DFT results

| compound | space group | case | method | result |
|---|---|---|---|---|
| AgZnInTe3 | Cm | temperature: 300, grain: 20 | Boltzmann equation in PET-MAD, on a structure that the potential relaxed and DFT didn't | mean LTC at room temperature (phonon Boltzmann equation, machine-learned force field) 2.87 W m⁻¹ K⁻¹; lattice thermal conductivity along the most conductive direction at room temperature from the Boltzmann transport equation with a machine-learned potential 2.95 W m⁻¹ K⁻¹; smallest eigenvalue of κ_lat (ML potential, phonon BTE, T = 300 K) 2.75 W m⁻¹ K⁻¹; κph anisotropy ratio (max/min, 300 K, MLFF + BTE) 1.07; average isotopically pure lattice thermal conductivity at room temperature (BTE, machine-learning potential) 2.89 W m⁻¹ K⁻¹; mean ratio of phonon linewidth to phonon frequency at room temperature from the Boltzmann equation with MLIP force constants 2.51 % |
| BaTe2 | I4/mcm | temperature: 300 | DFT-HSE06 | lattice thermal conductivity (LTC) along the highest-LTC direction, HSE06-BTE, 300 K 1.32 W m⁻¹ K⁻¹; directionally averaged lattice thermal conductivity κL of the isotopically pure crystal at room temperature from the HSE06 phonon BTE 1.32 W m⁻¹ K⁻¹; τ_4ph⁻¹/τ_tot⁻¹ for heat-carrying phonons at room temperature (HSE06, Boltzmann equation) 10.0 %; cutoff MFP giving half of the total lattice thermal conductivity at room temperature by the BTE with the HSE06 hybrid functional 8.3 nm; 300 K lattice thermal conductivity (LTC) along a from the Peierls–Boltzmann equation using HSE06 1.32 W m⁻¹ K⁻¹; κL along b at room temperature (BTE, HSE06) 1.32 W m⁻¹ K⁻¹ |
| Zr2Rh12Si7 | P-3 | - | DFT-r2SCAN | Fermi-level DOS projected onto Zr 4d orbitals (per eV per Zr atom) 0.27; Fermi-level DOS projected onto Rh 4d orbitals (per eV per Rh atom) 0.21; Fermi-level DOS projected onto Si 3p orbitals (per eV per Si atom) 0.072 |
| RbMg4Sb3 | P4/mmm | - | r2SCAN+rVV10 shifted to the HSE06 gap | long-wavelength refractive index 2.89; high-frequency relative permittivity 8.35; RI at 589 nm 3.37; Δn(λ → ∞) 0.034; birefringence (λ = 589 nm) 0.120; absorption threshold for vertical transitions at α = 1 μm⁻¹ 2.38 eV |
| BaCuP2 | P2/m | - | DFT-r2SCAN | free-carrier plasma energy without interband screening 2.59 eV; lowest unscreened intraband plasma energy over electric-field directions 1.30 eV; first (lowest) plasmon energy 12.70 eV; solar absorptivity of the opaque material 63 %; daylight transmittance of a 10 nm film 53 %; spectral width of the hyperbolic regime 0.00 eV |
| Y6WBi2 | P-62m | - | r2SCAN+rVV10 | avg. Bader charge (Y) 1.33 e; avg. Bader charge (W) -3.91 e; avg. Bader charge (Bi) -2.04 e |
| CuGa2 on β-Ga2O3(100) | - | - | DFT-r2SCAN | interfacial energy 1.30 J m-2 |
| CaVSiO5 | C2/c | - | r2SCAN+U | magnetic ordering temperature in the mean-field approximation 24 K; ΘCW 16 K; magnon band width 22 meV; maximum magnon velocity 2.7 km/s; minimum magnon velocity v_min 0.22 km/s |
| LiLa3GeS7 | P6_3 | - | DFT-r2SCAN | electron effective mass in the ab plane 1.5 m_0; effective electron mass in the c direction 0.69 m_0 |
| WPd2NiGe2 | P-4m2 | at a pressure of 3 GPa | DFT-r2SCAN | volumetric strain -1.606 % |
| MgRu | C2 | - | DFT-r2SCAN | ΔHf -0.06 eV per atom |
| cesium calcium chloride | P4/mbm | - | DFT-r2SCAN | birefringence (ne − no) 0.000 |